Calculated properties

PBEsol+DMFT gives VCu2Ge (space group I4/mmm) an electronic specific-heat coefficient γ of 15.272 mJ/(mol K²).
r²SCAN predicts that SbO2F (space group Cc) has a phonon entropy S_ph(100 K) of 16.8 J/(mol K), a phonon entropy S_ph(200 K) of 49.2 J/(mol K), a phonon entropy S_ph(298 K) of 76.4 J/(mol K), a phonon entropy S_ph(600 K) of 135.6 J/(mol K) and a phonon entropy S_ph(1000 K) of 184.0 J/(mol K).
r²SCAN predicts that Pd4Pt4Ga (space group I4/mmm, No. 139) has an energy above the hull (EAH) of 2 meV per atom, a cohesion energy of 4.90 eV per atom, an electronic density of states at the Fermi level N(E_F) of 1.03 per eV per atom, an unrenormalised electronic heat capacity coefficient of 21.78 mJ/(mol K²), a mass density of 15.81 g cm⁻³ and a spin-orbit-corrected formation energy per atom of -0.238 eV per atom.
r²SCAN predicts that Au4In2Ga (space group Cmcm, No. 63) has an energy above the hull (EAH) of 100 meV per atom, a cohesion energy of 3.17 eV per atom, an electronic density of states at the Fermi level N(E_F) of 0.33 per eV per atom, an unrenormalised electronic heat capacity coefficient of 5.46 mJ/(mol K²), a mass density of 11.62 g cm⁻³ and a spin-orbit-corrected formation energy per atom of -0.133 eV per atom.
r²SCAN predicts that Ni7Rh (space group Fm-3m, No. 225) has an energy above the hull (EAH) of 14 meV per atom, a cohesion energy of 4.74 eV per atom, an electronic density of states at the Fermi level N(E_F) of 1.19 per eV per atom, an unrenormalised electronic heat capacity coefficient of 22.40 mJ/(mol K²) and a mass density of 9.64 g cm⁻³.
r²SCAN gives CrPt6In (space group P4/mmm, No. 123) an energy above the hull (EAH) of 7 meV per atom, a cohesion energy of 5.37 eV per atom, an electronic density of states at the Fermi level N(E_F) of 1.17 per eV per atom, an unrenormalised electronic heat capacity coefficient of 22.00 mJ/(mol K²), a mass density of 17.91 g cm⁻³ and a spin-orbit-corrected formation energy per atom of -0.354 eV per atom.
r2SCAN+rVV10 predicts that glassy Si0.67C0.08H0.25 (ρ = 2.216 g/cm³) (remark: a learned potential made the glass; the alloy has partly unmixed) has a vibrational entropy S_vib at room temperature of 1.96 k_B per atom and a zero point energy E_ZP of 116 meV per atom.
r²SCAN predicts that LiMgPtAl (space group F-43m) has an energy above the hull (EAH) of 0.0 meV per atom, a cohesion energy of 3.92 eV per atom, an electronic density of states at the Fermi level N(E_F) of 0.31 per eV per atom, an unrenormalised electronic heat capacity coefficient of 2.92 mJ/(mol K²), a mass density of 7.07 g cm⁻³ and a spin-orbit-corrected formation energy per atom of -0.766 eV per atom.
r²SCAN predicts that Ni-alloyed AuSb2 (Ni site fraction 2/8 on the Au sublattice) has a volumetric change from elements to compound of -8.55 %, a formation enthalpy of -0.0885 eV/atom and an energy relative to competing phases of 0.0051 eV/atom.
GGA-PBEsol predicts that AgAu3In8 (space group Pm-3m, No. 221) has an average linear CTE at room temperature of 19.34 ×10⁻⁶ K⁻¹, an overall Grueneisen parameter (T = 300 K) of 2.140, a heat capacity C_p at room temperature of 307.6 J/(mol K) and a 298.15 K entropy of 561.6 J/(mol K).
r2SCAN+rVV10 predicts that La2MgCoSb (space group P4/mmm, No. 123) has an energy above the hull (EAH) of 143 meV per atom, a cohesion energy of 4.15 eV per atom, an electronic density of states at the Fermi level N(E_F) of 0.42 per eV per atom, an unrenormalised electronic heat capacity coefficient of 5.00 mJ/(mol K²), a mass density of 6.16 g cm⁻³ and a spin-orbit-corrected formation energy per atom of -0.536 eV per atom.
r²SCAN gives NbNi9Ge2 (space group P4/mmm, No. 123) an energy above the hull (EAH) of 9 meV per atom, a cohesion energy of 4.92 eV per atom, an electronic density of states at the Fermi level N(E_F) of 0.33 per eV per atom, an unrenormalised electronic heat capacity coefficient of 9.5 mJ/(mol K²) and a mass density of 9.32 g cm⁻³.
r2SCAN+U+rVV10 gives Cs3Fe2Br9 (space group P63/mmc, No. 194) a phonon entropy S_ph(50 K) of 147 J/(mol K), a phonon entropy S_ph(100 K) of 319 J/(mol K), a phonon entropy S_ph(200 K) of 535 J/(mol K), a phonon entropy S_ph(298 K) of 669 J/(mol K), a phonon entropy S_ph(600 K) of 910 J/(mol K) and a phonon entropy S_ph(1000 K) of 1088 J/(mol K).
r²SCAN gives Ca3In2Sn3 (space group Cmcm) an energy above the hull (EAH) of 69 meV per atom, a cohesion energy of 3.15 eV per atom, an electronic density of states at the Fermi level N(E_F) of 0.53 per eV per atom, an unrenormalised electronic heat capacity coefficient of 9.92 mJ/(mol K²), a mass density of 5.12 g cm⁻³ and a spin-orbit-corrected formation energy per atom of -0.549 eV per atom.
r²SCAN gives Cu2HgSiSe3S (space group Cm, No. 8) a C_v(50 K) of 72.0 J/(mol K), a C_v(100 K) of 127.2 J/(mol K), a C_v(200 K) of 170.4 J/(mol K), a C_v(298 K) of 184.8 J/(mol K), a C_v(600 K) of 195.2 J/(mol K) and a C_v(1000 K) of 198.4 J/(mol K).
PBEsol+DMFT predicts that the (11-20) facet of V4AlC2P (space group P-6m2, No. 187) (film thickness 4.4 Å) has an electronic specific-heat coefficient γ of 18.136 mJ/(mol K²).